Calculated properties

Q: What does DFT (r2SCAN) give for CuAu6Zn3 (P21/m)?
A: The cell volume V is 316.6 Å³, the number of atoms in the cell is 20 and the volume per atom is 15.83 Å³.

Task: estimate the rev-vdW-DF2 result for Hf2Te3OCl4 (Cm).
Answer: unit cell volume (Z = 2) 514.3 Å³

Q: What does DFT-PBEsol give for YRu2Cd3 (P6/mmm)?
A: The volume of the conventional unit cell (6 atoms) is 116.4 Å³.

Q: What does DFT (r2SCAN) give for Cs2RbKClF3 (Pm)?
A: The cell volume V (8 atoms) is 220.9 Å³.

Q: What does hybrid DFT (HSE06) give for Sc3Y2Ga2N7 (R3m)?
A: The unit cell volume (hexagonal axes, Z = 3) is 489.2 Å³.

Task: estimate the DFT (r2SCAN) result for delafossite YCuO2 (R-3m).
Answer: unit-cell volume (hexagonal axes, Z = 3) 183.7 Å³

Q: What does EAM (force field) give for α-zirconium (P6_3/mmc)?
A: The unit cell volume is 46.84 Å³ and the number of atoms in the cell is 2.

Task: estimate the DFT-PBE result for In2GaSbAs2 (Imm2).
Answer: unit cell volume (Z = 2) 355.8 Å³ and volume per atom 29.65 Å³

Q: What does DFT (r2SCAN) give for Co4Pt3Mn2 (C2/m) (remark: doubtful: it relaxed to a cell whose proportions differ from the given one's by over 8%)?
A: The unit cell volume (18 atoms) is 240.9 Å³ and the volume per atom is 13.39 Å³.

Task: estimate the r2SCAN+U+rVV10 result for caesium copper trichloride (P6_122).
Answer: volume of the conventional unit cell 792.9 Å³, number of atoms in the cell 30 and volume per atom 26.43 Å³

Task: estimate the PET-MAD-S 1.6 (machine-learned potential) result for SrCd2Sb2 (P-3m1).
Answer: unit cell volume (5 atoms) 153.3 Å³

Task: estimate the r2SCAN+D3(BJ) result for Hf2SnSe3Te3 (P3m1).
Answer: volume of the unit cell 258.1 Å³ and number of formula units Z 1